1. SrSn3Se4 [R-3m]: r2SCAN+rVV10 conventional cell volume (hexagonal axes) 674.2 Å³, number of formula units Z 3, volume per atom 28.09 Å³
2. zirconium nitride [P63/mmc, hexagonal]: DFT (PBEsol) conventional cell volume 49.14 Å³, number of atoms in the cell 4
3. EuPt [Cmcm, orthorhombic]: PET-OMat-S (machine-learned potential) conventional cell volume (Z = 4) 197.8 Å³
4. LaCuS2 [P21/c, monoclinic]: hybrid DFT (HSE06) conventional cell volume (16 atoms) 332.3 Å³
5. SiGe2 [P-3m1, trigonal]: DFT (PBEsol) conventional cell volume 130.7 Å³, number of atoms in the cell 6
6. EuGe2-type strontium digermanide: DFT (r2SCAN) conventional cell volume 76.16 Å³, number of formula units Z 1
7. TiIrPtAu [Pmmm, orthorhombic]: DFT (PBEsol) conventional cell volume 60.11 Å³, number of atoms in the cell 4
8. beta-GaSe [P63/mmc]: DFT-LDA conventional cell volume 191.9 Å³, number of formula units Z 4, volume per atom 23.99 Å³
9. YNiHgSi2 [I-4m2]: optB86b-vdW conventional cell volume (10 atoms) 173.3 Å³, volume per atom 17.33 Å³
10. InGa2Se2S [Cm]: r2SCAN+rVV10 conventional cell volume (Z = 4) 605.3 Å³
11. Mg4Pd6SbAs [C2/m]: hybrid DFT (HSE06) conventional cell volume 386.2 Å³, number of atoms in the cell 24
12. BaCu4O5 [C2/m, monoclinic]: DFT (r2SCAN) conventional cell volume 269.0 Å³, number of atoms in the cell 20
13. NbWMoCo5 [Amm2, orthorhombic]: PET-OMat-S (machine-learned potential) conventional cell volume (Z = 2) 202.1 Å³
14. AlV3O6 [R3, rhombohedral]: SevenNet-0 (machine-learned potential) conventional cell volume (hexagonal axes, 30 atoms) 308.0 Å³
15. As3AlN3Sb [Cm, monoclinic]: DFT (PBEsol) conventional cell volume 259.0 Å³, number of atoms in the cell 16, volume per atom 16.19 Å³
16. K3(AsF6)Cl2 [C2/m]: DFT (r2SCAN) conventional cell volume 517.2 Å³, number of atoms in the cell 24
17. HfTiGe2 [Amm2, orthorhombic]: DFT (PBE) conventional cell volume 141.4 Å³, number of atoms in the cell 8, volume per atom 17.67 Å³
18. NbGe2 [P6222]: DFT (r2SCAN) conventional cell volume 145.5 Å³, number of atoms in the cell 9
19. PbSi [Pm-3m, cubic]: DFT (PBE) conventional cell volume (2 atoms) 48.15 Å³, volume per atom 24.07 Å³
20. WMn2P12 [C2/c, monoclinic]: DFT (r2SCAN) conventional cell volume 867.0 Å³, number of formula units Z 4
21. Sr3W2O9 [C2]: r2SCANh conventional cell volume 358.7 Å³, number of atoms in the cell 28, volume per atom 12.81 Å³
22. Ni3Rh3Se8 [R-3m]: DFT (r2SCAN) conventional cell volume (hexagonal axes, Z = 3) 774.9 Å³
23. Ba3Bi4O9 [R3, rhombohedral]: r2SCAN+U conventional cell volume (hexagonal axes, Z = 6) 1851 Å³
24. V2NiSb2 [P-6m2, hexagonal]: DFT (r2SCAN) conventional cell volume (Z = 1) 89.30 Å³